Calculated properties

| formula | space group | theory | remark | result |
|---|---|---|---|---|
| AcLa<sub>2</sub>Tl | P4/mmm | r2SCAN+rVV10 | - | cell volume (8 atoms) 268.6 Å³ |
| Ag<sub>2</sub>HfO<sub>4</sub>Pb | P-3m1 | DFT (r2SCAN) | - | conventional cell volume (8 atoms) 129.9 Å³ |
| AcZr2N3 | Immm | DFT (r2SCAN) | - | cell volume V (12 atoms) 182.9 Å³; volume per atom 15.24 Å³ |
| Pb6SSeTe4 | P3m1 | DFT (LDA) | - | unit-cell volume (Z = 1) 358.1 Å³ |
| Cu<sub>4</sub>MnSe<sub>4</sub> | I-42m | HSEsol | - | conventional cell volume 344.5 Å³; number of formula units Z 2 |
| platinum digermanide | Pnnm | DFT (r2SCAN) | - | unit cell volume (6 atoms) 106.3 Å³; volume per atom 17.71 Å³ |
| O<sub>6</sub>PbSnTi<sub>2</sub> | I4mm | DFT-PBEsol | - | unit cell volume (Z = 2) 260.1 Å³ |
| AlIr<sub>4</sub>Si<sub>2</sub>SnSr<sub>4</sub> | I4mm | LAK | - | volume of the conventional unit cell 581.7 Å³; number of formula units Z 2; volume per atom 24.24 Å³ |
| ZnBr2 | I-42d | hybrid DFT (HSE06) | - | unit cell volume (12 atoms) 388.4 Å³ |
| AlN<sub>2</sub>Ti | R-3m | DFT (r2SCAN) | - | cell volume V (hexagonal axes) 107.2 Å³; number of atoms in the cell 12; volume per atom 8.929 Å³ |
| BiInSn | Pnma | DFT-PBEsol | - | unit-cell volume (Z = 4) 339.5 Å³ |
| Fe<sub>2</sub>RuV | P4/mmm | revTPSS | doubtful | unit cell volume (Z = 1) 47.37 Å³; volume per atom 11.84 Å³ |
| AlCoFeGaNi<sub>2</sub>Ti<sub>2</sub> | Pmm2 | DFT-PBEsol | - | unit-cell volume (Z = 1) 96.80 Å³ |
| Pb2Sb2Te3S2 | Cm | DFT-PBEsol | - | unit-cell volume 562.0 Å³; number of atoms in the cell 18 |
| K4Si23 | Pm-3n | MS2 | - | conventional cell volume 1076 Å³; number of atoms in the cell 54; volume per atom 19.92 Å³ |
| As<sub>2</sub>Ba<sub>3</sub>Ir<sub>3</sub>NiRu<sub>2</sub>Sb<sub>4</sub> | C2 | DFT-PBEsol | - | volume of the conventional unit cell (Z = 2) 685.2 Å³ |
| La<sub>3</sub>PtRh<sub>2</sub> | P6<sub>3</sub>22 | DFT (r2SCAN) | - | cell volume V (12 atoms) 305.4 Å³ |
| FRbSe<sub>2</sub>U | P2<sub>1</sub>/m | r2SCAN+rVV10 | - | unit-cell volume 293.3 Å³; number of formula units Z 2; volume per atom 29.33 Å³ |
| Ag<sub>3</sub>BaP | P3 | DFT (r2SCAN) | - | volume of the unit cell (Z = 15) 1727 Å³; volume per atom 23.03 Å³ |
| AlV<sub>2</sub> | Cmcm | DFT (r2SCAN) | - | unit cell volume (Z = 4) 166.0 Å³ |
| As<sub>2</sub>Bi<sub>6</sub>In<sub>3</sub>Sb | C2/m | DFT (r2SCAN) | - | volume of the conventional unit cell 712.6 Å³; number of atoms in the cell 24; volume per atom 29.69 Å³ |
| PtRuScZr | F-43m | DFT-PBEsol | - | volume of the conventional unit cell (Z = 4) 273.1 Å³ |
| TiN | P-62m | DFT-PBEsol | - | cell volume 61.52 Å³; number of atoms in the cell 6; volume per atom 10.25 Å³ |
| MgTe<sub>4</sub>Zn<sub>3</sub> | P-43m | r2SCAN+rVV10 | - | volume of the conventional unit cell 235.8 Å³; number of formula units Z 1 |